{"formula": "Ca3Ru4Ge4", "sg": "I-43m", "xc": "the learned potential PET-MAD, at its own relaxed structure and not DFT's", "average atomic volume calculated with a machine-learning force field (MLFF) [Å3/atom]": 19.66, "formation energy calculated with a machine-learned force field (MLFF) [eV/atom]": -0.577, "machine-learning force field (MLFF) energy above rival phases [meV atom⁻¹]": -26}